Al3C3Mo2V4 in C2/c, no. 15 / r2SCAN meta-GGA / convex hull distance ΔE_hull: 68 meV atom⁻¹ / E_coh per atom: 5.76 eV atom⁻¹ / total DOS at the Fermi energy: 0.46 per eV per atom / Sommerfeld parameter γ from the bare DOS at EF: 13.0 mJ/(mol K²) / density ρ: 5.77 g/cm³
Cd2Er in P6/mmm, no. 191 / r2SCAN meta-GGA / convex hull distance ΔE_hull: 0.0 meV atom⁻¹ / total DOS at the Fermi energy: 0.62 per eV per atom / Sommerfeld parameter γ from the bare DOS at EF: 4.41 mJ/(mol K²) / density ρ: 9.21 g/cm³
Ga2MnRh in P4/mmm, no. 123 / r2SCAN meta-GGA / convex hull distance ΔE_hull: 66 meV atom⁻¹ / E_coh per atom: 4.01 eV atom⁻¹ / total DOS at the Fermi energy: 0.37 per eV per atom / Sommerfeld parameter γ from the bare DOS at EF: 3.48 mJ/(mol K²) / density ρ: 8.97 g/cm³
InMg2Pt in P4/mmm, no. 123 / r2SCAN meta-GGA / convex hull distance ΔE_hull: 80 meV atom⁻¹ / E_coh per atom: 3.43 eV atom⁻¹ / total DOS at the Fermi energy: 0.26 per eV per atom / Sommerfeld parameter γ from the bare DOS at EF: 2.40 mJ/(mol K²) / density ρ: 7.88 g/cm³ / formation energy per atom including spin-orbit coupling: -0.532 eV atom⁻¹